With LDA, we obtain for Ir3Pt (#221) (remark: doubtful: it includes the strain energy of another functional's geometry) a mixing energy relative to Pt and Ir in the Fm-3m structure of 95.27 meV atom⁻¹.